Calculated properties

compound, space group, method, heat capacity C_p at 300 K [J/(mol K)], specific heat capacity at 300 K [kJ/(kg K)], electronic part of the specific heat [J/(mol K)]
β-MoGe2, I4/mmm, r²SCAN, 71.4, 0.295, 0.3
FeCo3, #225, r²SCAN, 94.8, 0.408, 2.4
Y5Ni2Bi, I4/mcm, r²SCAN, 204.8, 0.266, 5.6
Ti5Ge3O, #193, r²SCAN, 207.0, 0.437, 3.6